- tantalum niobium nitride (TaNbN2) (P3m1, no. 156): GGA-PBEsol cell volume 153.9 Å³, number of formula units Z 3
- NaInO2 (sodium indate) (R-3m, no. 166): r2SCANh volume of the unit cell (hexagonal axes) 147.0 Å³, number of formula units Z 3, volume per atom 12.25 Å³
- Sr-Bi compound SrBi2 (P2_1/m, no. 11): r2SCAN+rVV10 volume of the conventional unit cell (6 atoms) 202.9 Å³
- zinc-blende aluminium phosphide (F-43m, no. 216): PBE+D3(BJ) unit-cell volume (8 atoms) 163.6 Å³
- Ge1 Hf2 Nb2 Si3 (Pm, no. 6): SevenNet-l3i5 (machine-learned potential) volume of the conventional unit cell 132.7 Å³, number of formula units Z 1
- barium arsenide (BaAs3) (C2/m, no. 12): r²SCAN volume of the conventional unit cell (16 atoms) 449.0 Å³
- niobium ruthenium germanide (Nb2Ru3Ge2) (R3m, no. 160): GGA-PBEsol volume of the unit cell (hexagonal axes) 327.8 Å³, number of atoms in the cell 21
- Zr2RuPd (Fm-3m): r2SCAN-L unit-cell volume (Z = 4) 290.1 Å³
- magnesium cadmium tin oxide (Mg2CdSn5O8) (Pm, no. 6): r2SCAN+D3(BJ) cell volume 271.1 Å³, number of atoms in the cell 16
- hafnium zirconium tin oxide (Hf2ZrSnO8) (Pm, no. 6): GGA-PBEsol unit cell volume (Z = 1) 138.3 Å³
- Bi1 Ge2 S8 Sb3 (C222, no. 21): GGA-PBE unit cell volume 667.3 Å³, number of atoms in the cell 28, volume per atom 23.83 Å³
- strontium lead iodide (Sr2PbI6) (R-3m, no. 166): r2SCAN+rVV10 unit cell volume (hexagonal axes, 27 atoms) 1197 Å³
- SrLaFeSnO6 (Pc): HSE (remark: not the ground state) cell volume V (20 atoms) 254.3 Å³, volume per atom 12.71 Å³
- Ca8 O24 Si1 Ti7 (I4/m, no. 87): HSE unit-cell volume 869.6 Å³, number of formula units Z 2
- Zr-Mn-Ga-Sn compound ZrMn6GaSn5 (P-6m2, no. 187): r²SCAN volume of the conventional unit cell 240.5 Å³, number of formula units Z 1
- yttrium scandium indium nitride (YSc2In2N5) (R-3m, no. 166): PET-OMAD-S+D3(BJ) (machine-learned potential) unit cell volume (hexagonal axes, Z = 3) 360.8 Å³
- barium magnesium telluride (BaMg3Te4) (Pm-3m, no. 221): HSE unit cell volume (8 atoms) 253.2 Å³, volume per atom 31.65 Å³
- thallium calcium rhodium iodide (TlCaRhI6) (P312, no. 149): r2SCAN+D3(BJ)-ATM+SOC unit-cell volume 357.6 Å³, number of atoms in the cell 9, volume per atom 39.73 Å³
- rubidium silver selenide (RbAgSe) (P6_3/mmc, no. 194): HSE volume of the conventional unit cell 182.2 Å³, number of atoms in the cell 6
- magnesium zinc telluride (MgZnTe2) (P-4m2, no. 115): GGA-PBE unit cell volume 127.9 Å³, number of formula units Z 1
- AlNbO4 (aluminium niobate) (I-4m2, no. 119): r²SCAN unit cell volume 136.9 Å³, number of formula units Z 2
- Ge1 N8 Si4 Zr1 (Pm, no. 6): GGA-PBE cell volume V 168.3 Å³, number of formula units Z 1
- PdTe2 (R-3m): optB86b-vdW volume of the unit cell (hexagonal axes, Z = 3) 234.6 Å³, volume per atom 26.07 Å³
- Al2 Co1 Cu1 Pt2 Ta2 (P-4m2, no. 115): MACE-MPA-0 (machine-learned potential) unit cell volume (Z = 1) 118.4 Å³
- tetragonal BaTiO3 (P4mm): MACE-MPA-0 (machine-learned potential) volume of the conventional unit cell (Z = 1) 67.17 Å³
- Mg4STeSe2 (Amm2): HSE unit cell volume 433.7 Å³, number of atoms in the cell 16, volume per atom 27.11 Å³
- rubidium lithium bismuth chloride (Rb2LiBiCl6) (P4/mmm, no. 123): PBEsol+D3(BJ) cell volume 291.2 Å³, number of atoms in the cell 10
- ScP (scandium monophosphide) (P6_3/mmc, no. 194): GGA-PBEsol cell volume 147.5 Å³, number of atoms in the cell 8
- Al1 Hf1 Nb1 O8 Zr1 (I-4, no. 82): GGA-PBEsol unit cell volume (24 atoms) 250.4 Å³, volume per atom 10.43 Å³
- CuMgInTe3 (I-42d): HSE unit cell volume (Z = 8) 1517 Å³
- barium calcium platinum boride (BaCaPt8B2) (P6/mmm, no. 191): r²SCAN volume of the conventional unit cell (12 atoms) 200.8 Å³, volume per atom 16.73 Å³
- K2PbF6 (potassium hexafluoroplumbate(IV)) (P-3m1, no. 164): HISS cell volume V (Z = 1) 148.4 Å³, volume per atom 16.49 Å³